Calculated properties

- TiSb₂ (titanium diantimonide) [I4/mcm]: HSE06+SOC Seebeck coefficient α at 300 K without doping -18 μV K⁻¹, Seebeck coefficient α at 600 K without doping -31 μV K⁻¹, Seebeck coefficient α at 900 K without doping -29 μV K⁻¹
- Sr₂Mg₂As₃ [C2/m]: HSE06+SOC Seebeck coefficient S of the undoped material in its most conductive direction at 600 K 234 μV K⁻¹, Seebeck coefficient S of the undoped material in its most conductive direction at 900 K 199 μV K⁻¹, undoped Seebeck coefficient along the second-best conducting direction at 600 K -546 μV K⁻¹, undoped Seebeck coefficient along the second-best conducting direction at 900 K -358 μV K⁻¹, intrinsic thermopower along the third most conductive direction at 600 K 76 μV K⁻¹
- Ca₂GaGeP [P2₁/m]: r2SCAN+SOC (remark: The undoped crystal's own electrons and holes change the coefficient by 10 μV/K or more up to 10¹⁹ per cm³ at 300 K, up to 10¹⁹ at 600 K and up to 10²⁰ at 900 K, and the second set's often at heavier doping and lower temperature too. Those values hang on the gap, and on giving electrons and holes the same relaxation time. r2SCAN usually makes a gap too narrow. HSE06 gives these bands a gap of 0.34 eV) intrinsic thermopower along the third most conductive direction at 600 K 10 μV K⁻¹, intrinsic thermopower along the third most conductive direction at 900 K 19 μV K⁻¹
- Bi₈Se₉ [R-3m]: HSE06+SOC thermoelectric power of the undoped crystal parallel to the a axis at 300 K -9 μV K⁻¹, thermoelectric power of the undoped crystal parallel to the a axis at 600 K -26 μV K⁻¹, thermoelectric power of the undoped crystal parallel to the a axis at 900 K -39 μV K⁻¹
- Li8Pb3 [R-3m]: HSE06+SOC thermoelectric power of the undoped crystal parallel to the a axis at 900 K 8 μV K⁻¹, c-axis Seebeck coefficient αc (undoped, T = 300 K) -6 μV K⁻¹, c-axis Seebeck coefficient αc (undoped, T = 600 K) -9 μV K⁻¹, c-axis Seebeck coefficient αc (undoped, T = 900 K) -10 μV K⁻¹
- RbBiSiS₄ [P2₁/c]: r2SCAN+SOC Seebeck coefficient α at 900 K without doping -389 μV K⁻¹
- KPrPdO3 [C2/m]: r2SCAN+SOC (remark: The undoped crystal's own electrons and holes change the coefficient by 10 μV/K or more up to 10¹⁸ per cm³ at 600 K and up to 10²⁰ at 900 K, and the second set's often at heavier doping and lower temperature too. Those values, of which some even have their sign reversed, hang on the gap, and on giving electrons and holes the same relaxation time. r2SCAN usually makes a gap too narrow. In the DFT code and without spin-orbit coupling, HSE06 gives these bands a gap of 2.33 eV) Seebeck coefficient α at 600 K without doping -541 μV K⁻¹, Seebeck coefficient α at 900 K without doping -385 μV K⁻¹
- Ag2HgGeTe3Se [Cm]: r2SCAN+SOC (remark: The undoped crystal's own electrons and holes change the coefficient by 10 μV/K or more up to 10¹⁸ per cm³ at 300 K, up to 10¹⁹ at 600 K and up to 10²⁰ at 900 K, and the second set's often at heavier doping and lower temperature too. Those values, of which some even have their sign reversed, hang on the gap, and on giving electrons and holes the same relaxation time. r2SCAN usually makes a gap too narrow. HSE06 gives these bands a gap of 0.38 eV) Seebeck coefficient S of the undoped material in its most conductive direction at 300 K -21 μV K⁻¹, Seebeck coefficient S of the undoped material in its most conductive direction at 600 K -73 μV K⁻¹, Seebeck coefficient S of the undoped material in its most conductive direction at 900 K -93 μV K⁻¹, undoped Seebeck coefficient along the second-best conducting direction at 300 K -42 μV K⁻¹, undoped Seebeck coefficient along the second-best conducting direction at 600 K -75 μV K⁻¹, undoped Seebeck coefficient along the second-best conducting direction at 900 K -130 μV K⁻¹